{"formula": "Li4OsH6", "sg": "R-3c", "xc": "r2SCAN", "hydrogen electric field gradient (Vzz) [×10²¹ V/m²]": 1.05, "ηQ(H)": 0.06, "size of the H NMR quadrupolar coupling CQ [MHz]": 0.073, "H NQR frequency ν_NQR (highest line) [MHz]": 0.056}
{"formula": "Fr₂Rb₂CuO₂", "sg": "No. 12", "xc": "r2SCAN+rVV10", "copper electric field gradient (Vzz) [×10²¹ V/m²]": -11.1, "ηQ(Cu)": 0.06, "size of the Cu NMR quadrupolar coupling CQ [MHz]": 59.3, "Cu NQR frequency ν_NQR (highest line) [MHz]": 29.7, "oxygen electric field gradient (Vzz) [×10²¹ V/m²]": 5.44, "ηQ(O)": 0.10}
{"formula": "Am₃SbO₃", "sg": "No. 12", "xc": "r2SCAN", "antimony electric field gradient (Vzz) [×10²¹ V/m²]": 19.9, "ηQ(Sb)": 0.36, "size of the Sb NMR quadrupolar coupling CQ [MHz]": 261, "Sb NQR frequency ν_NQR (highest line) [MHz]": 76.3}
{"formula": "Sc3Sn2", "sg": "P4/mbm", "xc": "r2SCAN", "tin electric field gradient (Vzz) [×10²¹ V/m²]": 13.3, "ηQ(Sn)": 0.28}
{"formula": "Ag7Hf6F31", "sg": "R-3", "xc": "r2SCAN", "hafnium electric field gradient (Vzz) [×10²¹ V/m²]": 20.1, "ηQ(Hf)": 0.13, "size of the Hf NMR quadrupolar coupling CQ [MHz]": 1634, "Hf NQR frequency ν_NQR (highest line) [MHz]": 350}
{"formula": "La₃Rh₇Cu₂", "sg": "No. 166", "xc": "r2SCAN", "copper electric field gradient (Vzz) [×10²¹ V/m²]": -4.52, "ηQ(Cu)": 0.00, "size of the Cu NMR quadrupolar coupling CQ [MHz]": 24.0, "Cu NQR frequency ν_NQR (highest line) [MHz]": 12.0}
{"formula": "BaCaNi₃", "sg": "No. 156", "xc": "r2SCAN+rVV10", "barium electric field gradient (Vzz) [×10²¹ V/m²]": -14.1, "ηQ(Ba)": 0.00, "size of the Ba NMR quadrupolar coupling CQ [MHz]": 80.3, "Ba NQR frequency ν_NQR (highest line) [MHz]": 40.1, "calcium electric field gradient (Vzz) [×10²¹ V/m²]": -1.55, "ηQ(Ca)": 0.00}
{"formula": "Na₂SiO₃", "sg": "No. 36", "xc": "r2SCAN", "sodium electric field gradient (Vzz) [×10²¹ V/m²]": 0.52, "ηQ(Na)": 0.86, "size of the Na NMR quadrupolar coupling CQ [MHz]": 1.31, "Na NQR frequency ν_NQR (highest line) [MHz]": 0.733, "silicon electric field gradient (Vzz) [×10²¹ V/m²]": -4.49, "ηQ(Si)": 0.73}
{"formula": "Ba₂Ga₃Ge", "sg": "No. 69", "xc": "r2SCAN", "germanium electric field gradient (Vzz) [×10²¹ V/m²]": -4.81, "ηQ(Ge)": 0.25, "size of the Ge NMR quadrupolar coupling CQ [MHz]": 22.8, "Ge NQR frequency ν_NQR (highest line) [MHz]": 3.78}
{"formula": "BaCu₂InS₄", "sg": "No. 121", "xc": "r2SCAN", "barium electric field gradient (Vzz) [×10²¹ V/m²]": -3.31, "ηQ(Ba)": 0.00, "size of the Ba NMR quadrupolar coupling CQ [MHz]": 18.9, "Ba NQR frequency ν_NQR (highest line) [MHz]": 9.46, "copper electric field gradient (Vzz) [×10²¹ V/m²]": 2.12, "ηQ(Cu)": 0.00}
{"formula": "ZrPd₆Zn", "sg": "No. 123", "xc": "r2SCAN", "zirconium electric field gradient (Vzz) [×10²¹ V/m²]": -1.01, "ηQ(Zr)": 0.00, "size of the Zr NMR quadrupolar coupling CQ [MHz]": 4.28, "Zr NQR frequency ν_NQR (highest line) [MHz]": 1.28, "zinc electric field gradient (Vzz) [×10²¹ V/m²]": 0.26, "ηQ(Zn)": 0.00}
{"formula": "CsRb2Pa3S8", "sg": "Cm", "xc": "r2SCAN+rVV10", "cesium electric field gradient (Vzz) [×10²¹ V/m²]": -11.0, "ηQ(Cs)": 0.13, "size of the Cs NMR quadrupolar coupling CQ [MHz]": 0.912, "Cs NQR frequency ν_NQR (highest line) [MHz]": 0.195}
{"formula": "C₂H₁₈CdN₂O₁₂S₂", "sg": "No. 2", "xc": "r2SCAN+rVV10", "carbon electric field gradient (Vzz) [×10²¹ V/m²]": 3.46, "ηQ(C)": 0.37, "sulfur electric field gradient (Vzz) [×10²¹ V/m²]": 1.00, "ηQ(S)": 0.46, "size of the S NMR quadrupolar coupling CQ [MHz]": 1.67, "S NQR frequency ν_NQR (highest line) [MHz]": 0.864}
{"formula": "Cr₂IrN", "sg": "No. 160", "xc": "r2SCAN", "nitrogen electric field gradient (Vzz) [×10²¹ V/m²]": -0.29, "ηQ(N)": 0.99, "size of the N NMR quadrupolar coupling CQ [MHz]": 0.141, "N NQR frequency ν_NQR (highest line) [MHz]": 0.141}
{"formula": "SrLaCuTe3", "sg": "Cmcm", "xc": "r2SCAN+rVV10", "strontium electric field gradient (Vzz) [×10²¹ V/m²]": -2.95, "ηQ(Sr)": 0.34, "size of the Sr NMR quadrupolar coupling CQ [MHz]": 21.8, "Sr NQR frequency ν_NQR (highest line) [MHz]": 3.60, "lanthanum electric field gradient (Vzz) [×10²¹ V/m²]": 1.00, "ηQ(La)": 0.80}
{"formula": "AuZnSb₂", "sg": "No. 8", "xc": "r2SCAN", "zinc electric field gradient (Vzz) [×10²¹ V/m²]": -7.71, "ηQ(Zn)": 0.17, "size of the Zn NMR quadrupolar coupling CQ [MHz]": 22.7, "Zn NQR frequency ν_NQR (highest line) [MHz]": 6.79}
{"formula": "C₆H₈N₂O₄", "sg": "No. 14", "xc": "r2SCAN+rVV10", "nitrogen electric field gradient (Vzz) [×10²¹ V/m²]": -2.51, "ηQ(N)": 0.25, "size of the N NMR quadrupolar coupling CQ [MHz]": 1.24, "N NQR frequency ν_NQR (highest line) [MHz]": 1.01}
{"formula": "SrNiIn", "sg": "Pnma", "xc": "r2SCAN", "strontium electric field gradient (Vzz) [×10²¹ V/m²]": 3.11, "ηQ(Sr)": 0.10, "size of the Sr NMR quadrupolar coupling CQ [MHz]": 22.9, "Sr NQR frequency ν_NQR (highest line) [MHz]": 3.82, "nickel electric field gradient (Vzz) [×10²¹ V/m²]": 1.69, "ηQ(Ni)": 0.26}
{"formula": "SrScZn₂Ga₂", "sg": "No. 164", "xc": "r2SCAN", "gallium electric field gradient (Vzz) [×10²¹ V/m²]": 6.29, "ηQ(Ga)": 0.00, "size of the Ga NMR quadrupolar coupling CQ [MHz]": 26.0, "Ga NQR frequency ν_NQR (highest line) [MHz]": 13.0}
{"formula": "CePaN₂Se", "sg": "No. 107", "xc": "r2SCAN", "nitrogen electric field gradient (Vzz) [×10²¹ V/m²]": 0.89, "ηQ(N)": 0.73, "size of the N NMR quadrupolar coupling CQ [MHz]": 0.439, "N NQR frequency ν_NQR (highest line) [MHz]": 0.409, "selenium electric field gradient (Vzz) [×10²¹ V/m²]": -2.20, "ηQ(Se)": 0.00}
{"formula": "SrYAl₄", "sg": "No. 216", "xc": "r2SCAN", "strontium electric field gradient (Vzz) [×10²¹ V/m²]": 0.00, "yttrium electric field gradient (Vzz) [×10²¹ V/m²]": 0.00, "aluminum electric field gradient (Vzz) [×10²¹ V/m²]": 1.03, "ηQ(Al)": 0.00, "size of the Al NMR quadrupolar coupling CQ [MHz]": 3.65, "Al NQR frequency ν_NQR (highest line) [MHz]": 1.09}
{"formula": "LaIr2SnP", "sg": "P4/nmm", "xc": "r2SCAN", "lanthanum electric field gradient (Vzz) [×10²¹ V/m²]": 8.24, "ηQ(La)": 0.00, "size of the La NMR quadrupolar coupling CQ [MHz]": 41.1, "La NQR frequency ν_NQR (highest line) [MHz]": 8.80, "tin electric field gradient (Vzz) [×10²¹ V/m²]": -11.4, "ηQ(Sn)": 0.00}
{"formula": "Ba₅Al₄Bi₅", "sg": "No. 104", "xc": "r2SCAN+rVV10", "aluminum electric field gradient (Vzz) [×10²¹ V/m²]": 3.17, "ηQ(Al)": 0.09, "size of the Al NMR quadrupolar coupling CQ [MHz]": 11.2, "Al NQR frequency ν_NQR (highest line) [MHz]": 3.36}
{"formula": "Mg2TaWO6", "sg": "R3", "xc": "r2SCAN+U", "tantalum electric field gradient (Vzz) [×10²¹ V/m²]": 2.15, "ηQ(Ta)": 0.00, "size of the Ta NMR quadrupolar coupling CQ [MHz]": 165, "Ta NQR frequency ν_NQR (highest line) [MHz]": 35.3, "tungsten electric field gradient (Vzz) [×10²¹ V/m²]": 1.93, "ηQ(W)": 0.00}
{"formula": "garnet-type Sr₃Sc₂Ge₃O₁₂", "xc": "r2SCAN", "strontium electric field gradient (Vzz) [×10²¹ V/m²]": -7.37, "ηQ(Sr)": 0.50, "size of the Sr NMR quadrupolar coupling CQ [MHz]": 54.4, "Sr NQR frequency ν_NQR (highest line) [MHz]": 8.88, "scandium electric field gradient (Vzz) [×10²¹ V/m²]": 2.44, "ηQ(Sc)": 0.00}
{"formula": "Ca₂CrF₈", "sg": "No. 2", "xc": "r2SCAN+U", "calcium electric field gradient (Vzz) [×10²¹ V/m²]": 2.43, "ηQ(Ca)": 0.31, "size of the Ca NMR quadrupolar coupling CQ [MHz]": 2.40, "Ca NQR frequency ν_NQR (highest line) [MHz]": 0.509, "chromium electric field gradient (Vzz) [×10²¹ V/m²]": -8.99, "ηQ(Cr)": 0.84}
{"formula": "Pd₄As", "sg": "No. 114", "xc": "r2SCAN", "arsenic electric field gradient (Vzz) [×10²¹ V/m²]": -0.48, "ηQ(As)": 0.00, "size of the As NMR quadrupolar coupling CQ [MHz]": 3.59, "As NQR frequency ν_NQR (highest line) [MHz]": 1.79}
{"formula": "Y₂HfTaN₄", "sg": "No. 10", "xc": "r2SCAN", "hafnium electric field gradient (Vzz) [×10²¹ V/m²]": 2.90, "ηQ(Hf)": 0.90, "size of the Hf NMR quadrupolar coupling CQ [MHz]": 236, "Hf NQR frequency ν_NQR (highest line) [MHz]": 46.2, "tantalum electric field gradient (Vzz) [×10²¹ V/m²]": 2.98, "ηQ(Ta)": 0.68}
{"formula": "KTeOF₃", "sg": "No. 86", "xc": "r2SCAN", "tellurium electric field gradient (Vzz) [×10²¹ V/m²]": -58.3, "ηQ(Te)": 0.25, "oxygen electric field gradient (Vzz) [×10²¹ V/m²]": 11.3, "ηQ(O)": 0.60, "size of the O NMR quadrupolar coupling CQ [MHz]": 6.98, "O NQR frequency ν_NQR (highest line) [MHz]": 1.97}
{"formula": "Hf₃NbC₂N₂", "sg": "No. 166", "xc": "r2SCAN", "niobium electric field gradient (Vzz) [×10²¹ V/m²]": -1.73, "ηQ(Nb)": 0.00, "size of the Nb NMR quadrupolar coupling CQ [MHz]": 13.4, "Nb NQR frequency ν_NQR (highest line) [MHz]": 2.23, "carbon electric field gradient (Vzz) [×10²¹ V/m²]": 0.21, "ηQ(C)": 0.00}
{"formula": "CH₈N₁₀", "sg": "No. 2", "xc": "r2SCAN+rVV10", "carbon electric field gradient (Vzz) [×10²¹ V/m²]": 2.58, "ηQ(C)": 0.07}
{"formula": "La₂CoSi₃", "sg": "No. 191", "xc": "r2SCAN", "cobalt electric field gradient (Vzz) [×10²¹ V/m²]": 7.02, "ηQ(Co)": 0.56, "size of the Co NMR quadrupolar coupling CQ [MHz]": 71.3, "Co NQR frequency ν_NQR (highest line) [MHz]": 14.8, "silicon electric field gradient (Vzz) [×10²¹ V/m²]": 2.35, "ηQ(Si)": 0.47}